Q: What does hybrid DFT (HSE06) give for a P atom occupying an O lattice site (P_{O}) (site 5 of 8) in MgCdZn6O8 (Pm, monoclinic) (1 out of 16)?
A: The computed largest energy gap near the Fermi level is 0.940 eV and the computed energy separation between the highest filled and lowest empty states is 0.000 eV.

Task: estimate the hybrid DFT (HSE06) result for an Ag atom occupying a Zn lattice site (Ag_{Zn}) (site 6 of 6) in CdZn3S2Te2 (Cm, monoclinic) (1 out of 12).
Answer: computed largest energy gap near the Fermi level 1.112 eV and computed energy separation between the highest filled and lowest empty states 0.000 eV

Task: estimate the hybrid DFT (HSE06) result for a neutral O vacancy in KMnCO3F (P-6c2) (42-atom cell) (remark: not the ground state).
Answer: computed largest energy gap near the Fermi level 3.934 eV, computed energy separation between the highest filled and lowest empty states 3.934 eV, net spin magnetisation per cell 30 μ_B and maximum atom-resolved spin moment 4.413 μ_B

Q: What does DD-RSH-CAM give for an As atom occupying a Se lattice site (As_{Se}) (next to 4 Cd) in BeCd4Se5 (I-4, tetragonal) (1 out of 15)?
A: The computed largest energy gap near the Fermi level is 1.197 eV, the computed energy separation between the highest filled and lowest empty states is 0.542 eV, the net spin magnetisation per cell is 1 μ_B and the maximum atom-resolved spin moment is 0.375 μ_B.